Crystal  Symmetry  Method  Result
CaMnO3  I4/mcm  r²SCAN+U  Mn NQCC (absolute value) 11.0 MHz; highest ν_NQR(Mn) 3.18 MHz
La2Pd3AlSn4  P-4m2  DFT-r2SCAN  Al NQCC (absolute value) 4.95 MHz; highest ν_NQR(Al) 1.49 MHz
LiIrSb  P4/nmm  DFT-r2SCAN  Sb NQCC (absolute value) 183 MHz; highest ν_NQR(Sb) 55.0 MHz
Y(TeO3)Br  Pnma  DFT-r2SCAN  Br NQCC (absolute value) 58.9 MHz; highest ν_NQR(Br) 29.5 MHz